{"compound": "rhombohedral Ti-Cd compound Ti3Cd2", "space_group": "R-3m", "system": "using the Ti3Al2 cell parameters", "method": "DFT (r2SCAN)", "minimum optical phonon frequency ω_min at the Γ point (imaginary modes negative) [cm⁻¹]": 132.3}
{"compound": "ScGe2NbO8", "space_group": "I-4", "method": "CAM-B3LYP", "minimum optical phonon frequency ω_min at the Γ point (imaginary modes negative) [cm⁻¹]": 171.5}
{"compound": "trigonal Al2Tl2SSe3", "space_group": "P3m1", "system": "under biaxial strain of -3% in the (0001) plane", "method": "DFT (r2SCAN)", "minimum optical phonon frequency ω_min at the Γ point (imaginary modes negative) [cm⁻¹]": 30.71}
{"compound": "rhombohedral Ge2S3", "space_group": "R-3", "method": "rVV10", "minimum optical phonon frequency ω_min at the Γ point (imaginary modes negative) [cm⁻¹]": 72.25}